DFT results

Ti2PtAgAl2 in P-6m2
functional: DFT (r2SCAN)
absorption cross section per unit volume of a small sphere in water from 400 to 700 nm: 18 μm²/μm³
absorption cross section per unit volume of a small sphere in water from 700 to 1350 nm: 5.0 μm²/μm³

Y2Cu7Zn3 in P2/m
functional: DFT (r2SCAN)
absorption cross section per unit volume of a small sphere in water from 400 to 700 nm: 31 μm²/μm³
absorption cross section per unit volume of a small sphere in water from 700 to 1350 nm: 2.9 μm²/μm³

La2Ag3Al5 in Ibam
functional: DFT (r2SCAN)
absorption cross section per unit volume of a small sphere in water from 400 to 700 nm: 17 μm²/μm³
absorption cross section per unit volume of a small sphere in water from 700 to 1350 nm: 7.4 μm²/μm³

Ca2YAg2Al7 in R-3m
functional: DFT (r2SCAN)
absorption cross section per unit volume of a small sphere in water from 400 to 700 nm: 13 μm²/μm³
absorption cross section per unit volume of a small sphere in water from 700 to 1350 nm: 5.4 μm²/μm³

FeRu3O6 in Cmmm
functional: r²SCAN+U
absorption cross section per unit volume of a small sphere in water from 400 to 700 nm: 21 μm²/μm³
absorption cross section per unit volume of a small sphere in water from 700 to 1350 nm: 9.0 μm²/μm³

ZrTeSeS in P21/m
functional: r²SCAN+rVV10
absorption cross section per unit volume of a small sphere in water from 400 to 700 nm: 8.9 μm²/μm³
absorption cross section per unit volume of a small sphere in water from 700 to 1350 nm: 1.7 μm²/μm³

Pt7SnP2 in I4/mmm
functional: DFT (r2SCAN)
absorption cross section per unit volume of a small sphere in water from 400 to 700 nm: 14 μm²/μm³
absorption cross section per unit volume of a small sphere in water from 700 to 1350 nm: 3.5 μm²/μm³

W2FeB2 in Immm
functional: DFT (r2SCAN)
absorption cross section per unit volume of a small sphere in water from 400 to 700 nm: 12 μm²/μm³
absorption cross section per unit volume of a small sphere in water from 700 to 1350 nm: 3.8 μm²/μm³

La6RuIr2Pd in R3
functional: DFT (r2SCAN)
absorption cross section per unit volume of a small sphere in water from 400 to 700 nm: 14 μm²/μm³
absorption cross section per unit volume of a small sphere in water from 700 to 1350 nm: 5.8 μm²/μm³

Ba2CuIO6 in I4/mmm
functional: DFT (r2SCAN)
absorption cross section per unit volume of a small sphere in water from 400 to 700 nm: 16 μm²/μm³
absorption cross section per unit volume of a small sphere in water from 700 to 1350 nm: 7.6 μm²/μm³

MgHf4GaC2 in P-6m2
functional: DFT (r2SCAN)
absorption cross section per unit volume of a small sphere in water from 400 to 700 nm: 19 μm²/μm³
absorption cross section per unit volume of a small sphere in water from 700 to 1350 nm: 5.9 μm²/μm³

YPd6P4 in P-6m2
functional: DFT (r2SCAN)
absorption cross section per unit volume of a small sphere in water from 400 to 700 nm: 18 μm²/μm³
absorption cross section per unit volume of a small sphere in water from 700 to 1350 nm: 6.4 μm²/μm³

PdAuSe2 in R-3m
functional: DFT (r2SCAN)
absorption cross section per unit volume of a small sphere in water from 400 to 700 nm: 21 μm²/μm³
absorption cross section per unit volume of a small sphere in water from 700 to 1350 nm: 7.4 μm²/μm³

ScPd2Al2 in C2/m
functional: DFT (r2SCAN)
absorption cross section per unit volume of a small sphere in water from 400 to 700 nm: 16 μm²/μm³
absorption cross section per unit volume of a small sphere in water from 700 to 1350 nm: 6.0 μm²/μm³

CaY2Sn9 in P4/mmm
functional: DFT (r2SCAN)
absorption cross section per unit volume of a small sphere in water from 400 to 700 nm: 11 μm²/μm³
absorption cross section per unit volume of a small sphere in water from 700 to 1350 nm: 2.2 μm²/μm³

Ba2RhAu3Sn4 in P-4m2
functional: DFT (r2SCAN)
absorption cross section per unit volume of a small sphere in water from 400 to 700 nm: 23 μm²/μm³
absorption cross section per unit volume of a small sphere in water from 700 to 1350 nm: 6.0 μm²/μm³